Within DFT (r2SCAN), the neutral Si vacancy (site 4 of 5) in Ge7Si5 in Pm (supercell of 24 atoms) is found to have an average displacement of first-nearest-neighbor atoms away from the defect site of -0.006 angstrom and a max. displacement of host atoms of 0.350 angstrom.
A neutral F vacancy in Cs2HfF4Cl2 in C2/m (36-atom cell) was studied in hybrid DFT (HSE06), where its average displacement of first-nearest-neighbor atoms away from the defect site equals 0.223 angstrom and its max. displacement of host atoms equals 0.475 angstrom.
A neutral vanadium-on-P antisite defect in V5B2P in I4/mcm (supercell of 32 atoms) was studied in DFT (r2SCAN), where its average displacement of first-nearest-neighbor atoms away from the defect site equals 0.017 angstrom and its max. displacement of host atoms equals 0.059 angstrom.
A neutral Co vacancy (site 1 of 2) in Co2NiCu in I-4m2 (32-atom cell) was studied in DFT (r2SCAN), where its average displacement of first-nearest-neighbor atoms away from the defect site equals -0.019 angstrom and its max. displacement of host atoms equals 0.091 angstrom.
A neutral Ta-on-W antisite (next to 8 W) in TaW8 in I4/mmm (27-atom cell) was studied in DFT (r2SCAN), where its average displacement of first-nearest-neighbor atoms away from the defect site equals 0.018 angstrom and its max. displacement of host atoms equals 0.019 angstrom.
A neutral As-on-In antisite defect (site 5 of 6) in GaIn6As5Sb2 in Cm (supercell of 42 atoms) was studied in DFT (PBEsol), where its average displacement of first-nearest-neighbor atoms away from the defect site equals -0.029 angstrom and its max. displacement of host atoms equals 0.051 angstrom.
Within DFT (PBEsol), a neutral Ni vacancy (next to 8 Ni and 4 Sb) in CoNi6Sb in P4/mmm (32-atom cell) is found to have an average displacement of first-nearest-neighbor atoms away from the defect site of -0.023 angstrom and a max. displacement of host atoms of 0.075 angstrom.
The neutral La vacancy in Ni2LaMgSi2 in P-3m1 (supercell of 24 atoms) was studied in DFT (r2SCAN), where its average displacement of first-nearest-neighbor atoms away from the defect site equals 0.003 angstrom and its max. displacement of host atoms equals 0.090 angstrom.